Computed values

When ErHBr₂ (space group P6₃/mmc, hexagonal) is calculated with HSE06+D3(BJ), the conventional cell volume (Z = 2) is 165.5 Å³.
We ran DFT-LDA on GeSi5 (space group I-4m2) and found that its volume of the unit cell is 238.7 Å³ and its number of atoms in the cell is 12.
We ran r2SCAN meta-GGA on Ag₄ZrHf (space group Immm, orthorhombic) and found that its unit cell volume is 221.3 Å³ and its number of atoms in the cell is 12.
When AlNiTa (space group Imma, orthorhombic) is calculated with r²SCAN+rVV10, the unit cell volume is 164.7 Å³ and the number of formula units Z is 4.
When SrNiSi2O6 (space group I4/m) is calculated with r²SCAN+U, the volume of the conventional unit cell is 520.8 Å³ and the number of formula units Z is 4.
We ran DFT (PBEsol) on MgSc2Ir (space group Fm-3m) and found that its volume of the conventional unit cell is 289.7 Å³ and its number of formula units Z is 4.
When Zn₃PbO₄ (space group P4̄m2, tetragonal) is calculated with vdW-DF2, the unit cell volume (Z = 1) is 121.5 Å³ and the volume per atom is 15.19 Å³.
We ran MACE-MPA-0 (machine-learned potential) on Cu₅AgNi (space group R3m, rhombohedral) and found that its unit cell volume (hexagonal axes) is 269.8 Å³ and its number of formula units Z is 3.
When C₁₂H₈O₄S₄ (space group C222₁, orthorhombic) is calculated with r²SCAN+D3(BJ), the volume of the conventional unit cell is 1202 Å³ and the number of formula units Z is 4.
When MgIrLi2 (space group P4/mmm) is calculated with PET-MAD-S 1.6 (machine-learned potential), the volume of the conventional unit cell (Z = 1) is 58.89 Å³.
When NiZr₂GeSi (space group C2/m, monoclinic) is calculated with DFT (PBEsol), the unit-cell volume (20 atoms) is 321.2 Å³.
We ran DFT (PBE) on kappa-Al₂O₃ and found that its unit-cell volume is 370.3 Å³ and its number of formula units Z is 8.
When Fe₂SrAs₂ (space group I4/mmm, tetragonal) is calculated with DFT (PBE), the conventional cell volume is 189.5 Å³ and the number of atoms in the cell is 10.
When Ti3Co5B2 (space group P4/mbm) is calculated with r2SCAN meta-GGA, the volume of the conventional unit cell is 216.4 Å³ and the number of formula units Z is 2.
We ran DFT (PBEsol) on CuKC₂ (space group P4/mmm, tetragonal) and found that its conventional cell volume is 87.64 Å³ and its number of atoms in the cell is 4.
We ran r²SCAN+rVV10 on Zr₈P₉Se₇ (space group P4mm, tetragonal) and found that its volume of the conventional unit cell (24 atoms) is 435.6 Å³ and its volume per atom is 18.15 Å³.
When InBiTl₂I₆ (space group R3, rhombohedral) is calculated with r²SCAN+rVV10, the unit-cell volume (hexagonal axes, Z = 3) is 1352 Å³.
When CdScY (space group I4mm, tetragonal) is calculated with LAK, the unit cell volume is 163.6 Å³ and the number of formula units Z is 2.
When Y₇H₂O₇F₅ (space group R3, rhombohedral) is calculated with r2SCAN meta-GGA, the unit cell volume (hexagonal axes, Z = 6) is 1643 Å³ and the volume per atom is 13.04 Å³.
When SrPdSi3 (space group Fmm2) is calculated with PET-MAD-S 1.6 (machine-learned potential), the unit cell volume is 371.1 Å³ and the number of atoms in the cell is 20.
We ran DFT (PBE) on CoPd (space group Fd-3m) and found that its volume of the unit cell is 429.4 Å³ and its number of atoms in the cell is 32.
When V₂CdO₆ (space group Fm3̄m, cubic) is calculated with DFT (PBE), the volume of the conventional unit cell (Z = 4) is 420.2 Å³.
When BiAlO3 (space group I4/mcm) is calculated with SevenNet-0+D3(BJ) (machine-learned potential), the cell volume (20 atoms) is 214.3 Å³ and the volume per atom is 10.72 Å³.
When K2PtCl6-type TiRb₂Cl₆ is calculated with DFT (PBEsol), the volume of the conventional unit cell is 967.2 Å³, the number of formula units Z is 4 and the volume per atom is 26.87 Å³.